Simulation summary

Zr6NiC4 (space group Cmcm, #63) by r2SCAN => mean net atomic charge of Zr from Bader analysis 1.72 e, mean net atomic charge of Ni from Bader analysis -1.94 e, mean net atomic charge of C from Bader analysis -2.10 e
CoTa2Se5 (space group Cmcm, #63) by r2SCAN+rVV10 => mean net atomic charge of Co from Bader analysis 0.17 e, mean net atomic charge of Ta from Bader analysis 1.77 e, mean net atomic charge of Se from Bader analysis -0.74 e
Zn4AsPI2 (space group I-4, #82) by r2SCAN+rVV10 => mean net atomic charge of Zn from Bader analysis 0.65 e, mean net atomic charge of As from Bader analysis -0.77 e, mean net atomic charge of P from Bader analysis -0.86 e, mean net atomic charge of I from Bader analysis -0.48 e
MnZnSn4 (space group I4/mcm) by r2SCAN => mean net atomic charge of Mn from Bader analysis 0.32 e, mean net atomic charge of Zn from Bader analysis 0.01 e, mean net atomic charge of Sn from Bader analysis -0.08 e
lautarite Ca(IO3)2 (space group P21/c, #14) by r2SCAN => mean net atomic charge of Ca from Bader analysis 1.68 e, mean net atomic charge of I from Bader analysis 2.68 e, mean net atomic charge of O from Bader analysis -1.17 e
BaSrNi4Ge2 (space group P-6m2, #187) by r2SCAN => mean net atomic charge of Ba from Bader analysis 1.17 e, mean net atomic charge of Sr from Bader analysis 1.35 e, mean net atomic charge of Ni from Bader analysis -0.41 e, mean net atomic charge of Ge from Bader analysis -0.45 e
Ag2UW2O10 (space group Pnma) by r2SCAN => mean net atomic charge of Ag from Bader analysis 0.81 e, mean net atomic charge of U from Bader analysis 3.03 e, mean net atomic charge of W from Bader analysis 3.08 e, mean net atomic charge of O from Bader analysis -1.08 e
Cu3RhO6 (space group R3, #146) by r2SCAN => mean net atomic charge of Cu from Bader analysis 1.39 e, mean net atomic charge of Rh from Bader analysis 1.59 e, mean net atomic charge of O from Bader analysis -0.96 e
NbPd2Al3 (space group P4/mmm) by r2SCAN => mean net atomic charge of Nb from Bader analysis 0.05 e, mean net atomic charge of Pd from Bader analysis -1.87 e, mean net atomic charge of Al from Bader analysis 1.23 e
Ti2Mn2Rh2GaAl (space group P-4m2, #115) by r2SCAN => mean net atomic charge of Ti from Bader analysis 1.32 e, mean net atomic charge of Mn from Bader analysis 0.06 e, mean net atomic charge of Rh from Bader analysis -1.92 e, mean net atomic charge of Ga from Bader analysis -0.17 e, mean net atomic charge of Al from Bader analysis 1.25 e
RbThTe2Cl (space group P21/m, #11) by r2SCAN+rVV10 => mean net atomic charge of Rb from Bader analysis 0.83 e, mean net atomic charge of Th from Bader analysis 2.17 e, mean net atomic charge of Te from Bader analysis -1.13 e, mean net atomic charge of Cl from Bader analysis -0.74 e
C20H14F4I2N2O4 (space group P-1, #2) by r2SCAN+rVV10 => mean net atomic charge of C from Bader analysis 0.42 e, mean net atomic charge of H from Bader analysis 0.08 e, mean net atomic charge of O from Bader analysis -1.18 e, mean net atomic charge of N from Bader analysis -1.31 e, mean net atomic charge of I from Bader analysis 0.30 e, mean net atomic charge of F from Bader analysis -0.68 e
La2IrPtIn4 (space group Amm2) by r2SCAN => mean net atomic charge of La from Bader analysis 1.46 e, mean net atomic charge of Ir from Bader analysis -1.58 e, mean net atomic charge of Pt from Bader analysis -1.58 e, mean net atomic charge of In from Bader analysis 0.06 e
Mo2P3 (space group C2/m, #12) by r2SCAN => mean net atomic charge of Mo from Bader analysis 0.87 e, mean net atomic charge of P from Bader analysis -0.58 e
Ca5Zn4Sn (space group P4/mmm, #123) by r2SCAN => mean net atomic charge of Ca from Bader analysis 1.30 e, mean net atomic charge of Zn from Bader analysis -1.28 e, mean net atomic charge of Sn from Bader analysis -1.38 e
CaMg2Ni9 (space group R-3m, #166) by r2SCAN => mean net atomic charge of Ca from Bader analysis 1.33 e, mean net atomic charge of Mg from Bader analysis 1.59 e, mean net atomic charge of Ni from Bader analysis -0.50 e
Mg5Pd4Al (space group P4/mmm, #123) by r2SCAN => mean net atomic charge of Mg from Bader analysis 1.58 e, mean net atomic charge of Pd from Bader analysis -1.69 e, mean net atomic charge of Al from Bader analysis -1.11 e
K4Ru2OBr10 (space group I4/mmm, #139) by r2SCAN+rVV10 => mean net atomic charge of K from Bader analysis 0.86 e, mean net atomic charge of Ru from Bader analysis 1.24 e, mean net atomic charge of O from Bader analysis -0.75 e, mean net atomic charge of Br from Bader analysis -0.52 e
C16H17IO3 (space group P-1, #2) by r2SCAN+rVV10 => mean net atomic charge of C from Bader analysis 0.16 e, mean net atomic charge of H from Bader analysis 0.05 e, mean net atomic charge of O from Bader analysis -1.14 e, mean net atomic charge of I from Bader analysis 0.11 e
Pu (space group P21/m, #11) by r2SCAN => mean net atomic charge of Pu from Bader analysis 0.00 e
Co5RhAl6 (space group Cmmm, #65) by r2SCAN => mean net atomic charge of Co from Bader analysis -1.87 e, mean net atomic charge of Rh from Bader analysis -2.77 e, mean net atomic charge of Al from Bader analysis 2.02 e
Mg6PtAg (space group R-3m, #166) by r2SCAN => mean net atomic charge of Mg from Bader analysis 1.41 e, mean net atomic charge of Pt from Bader analysis -4.87 e, mean net atomic charge of Ag from Bader analysis -3.57 e
TiVZn2 (space group P4/mmm, #123) by r2SCAN => mean net atomic charge of Ti from Bader analysis 1.09 e, mean net atomic charge of V from Bader analysis 0.50 e, mean net atomic charge of Zn from Bader analysis -0.79 e
Rh2NiSb (space group I4/mmm, #139) by r2SCAN => mean net atomic charge of Rh from Bader analysis -0.42 e, mean net atomic charge of Ni from Bader analysis 0.21 e, mean net atomic charge of Sb from Bader analysis 0.62 e